PET-OMat-S (machine-learned potential) gives SnWO5 (I4mm) a unit cell volume of 269.6 Å³ and a number of formula units Z of 2.
PET-MAD-S 1.6 (machine-learned potential) predicts that PdCuO2 (R-3m) has a unit cell volume (hexagonal axes) of 131.8 Å³, a number of atoms in the cell of 12 and a volume per atom of 10.98 Å³.
DFT-r2SCAN gives the hafnium osmium zinc germanide HfOs4Zn2Ge (P4/mmm) a unit cell volume (8 atoms) of 116.0 Å³.
DFT-HSE06 gives intermetallic Ir3CuAl4 (P4/mmm) a unit cell volume of 106.0 Å³ and a number of atoms in the cell of 8.